{"compound": "ZnBeTe2", "space_group": "P-4m2", "method": "r2SCAN+rVV10 and r2SCAN", "largest shear thickness coupling k2 [%]": 0.4, "largest clamped film e31f [C/m²]": 0.12, "largest harvesting figure [GPa]": 0.18}
{"compound": "Al5P3S3", "space_group": "Pmm2, #25", "method": "r²SCAN", "largest shear thickness coupling k2 [%]": 2.4, "largest clamped film e31f [C/m²]": 0.24, "largest harvesting figure [GPa]": 0.82}
{"compound": "CaMg2Al2N4", "space_group": "Cm", "method": "r²SCAN", "largest shear thickness coupling k2 [%]": 15.2, "largest clamped film e31f [C/m²]": 1.89, "largest harvesting figure [GPa]": 21.5}
{"compound": "metanatrolite (Na2Al2Si3O10)", "space_group": "C2", "method": "r²SCAN", "largest shear thickness coupling k2 [%]": 3.0, "largest clamped film e31f [C/m²]": 0.31, "largest harvesting figure [GPa]": 1.4}
{"compound": "InCd2AgS4", "space_group": "Cm, #8", "method": "r2SCAN+rVV10 and r2SCAN", "largest shear thickness coupling k2 [%]": 7.5, "largest clamped film e31f [C/m²]": 0.55, "largest harvesting figure [GPa]": 3.2}
{"compound": "ordered Hg0.25Zn0.75Te", "space_group": "Pmn2_1, #31", "method": "r2SCAN+rVV10 and r2SCAN", "largest shear thickness coupling k2 [%]": 0.1, "largest clamped film e31f [C/m²]": 0.04, "largest harvesting figure [GPa]": 0}
{"compound": "ZnMg2P2", "space_group": "P3m1, #156", "method": "r²SCAN", "largest shear thickness coupling k2 [%]": 12.1, "largest clamped film e31f [C/m²]": 1.29, "largest harvesting figure [GPa]": 6.1}